Calculated properties

formula & symmetry & system & functional & result \\
\hline
ordered PbBr$_{1.5}$Cl$_{0.5}$ & C2/m, monoclinic & - & r²SCAN+rVV10 & V$_{zz}$ at the Cl nucleus -1.02 ×10²¹ V/m²; η$_Q$(Cl) 0.16; Cl NQCC (absolute value) 2.02 MHz; Cl NQR frequency ν$_{NQR}$ (highest line) 1.01 MHz \\
Y4ZrAs5 & I4/m & - & r²SCAN & mean interband ε″ (800–2500 nm) 5.2 \\
ordered KCuSe$_{0.5}$Te$_{0.5}$ & P$\bar{6}$m2, hexagonal & - & HSE & mean atomic volume 27 Å³ per atom \\
Sn$_2$SiSe$_4$ & Cm, monoclinic & - & r²SCAN+rVV10 shifted to the HSE06 gap & refractive index at 589 nm for light polarized at 18° to a 3.25; index of refraction for b-polarized light (589 nm) 3.68; n at 589 nm along the indicatrix axis 47° from the crystallographic c axis 4.93 \\
LaScGe3 & P63/mmc & - & r²SCAN & formation energy from the elements -0.8 eV atom⁻¹ \\
Ca$_2$Au$_3$InGe$_4$ & P$\bar{4}$m2, tetragonal & - & r²SCAN & mean atomic volume 21 Å³ per atom \\
NiHfF6 & Fm-3m & (210) surface, ending in F (out of NiHfF4) over half a plane of F, NiHfF3 (out of NiHfF4) and 2 F, from the bulk band edges & r²SCAN+U & surface IP 9.4 eV \\
cubic AsCl$_6$Cs$_2$Na & Fm$\bar{3}$m & - & GGA-PBEsol & formation energy from the elements -1.5 eV atom⁻¹ \\